Calculated properties

When tetragonal Sc$_4$YN$_5$ [I4/m] is calculated with r²SCAN, the unit cell volume (Z = 2) is 242.8 Å³.